Calculations on the Hf_Si–F_O pair in α-quartz O2Si with hybrid DFT (HSE06) yield a (+1/-1) thermodynamic transition level above the valence band edge of 5.17 eV and a (+1/-1) thermodynamic transition level below the conduction band edge of 2.61 eV.

Calculations on Al_Zn in As4BeGe2Zn in I-42m with r²SCAN with HSE06 band edges yield a (+1/0) thermodynamic transition level above the valence band edge of 0.45 eV and a (+1/0) thermodynamic transition level below the conduction band edge of 0.01 eV.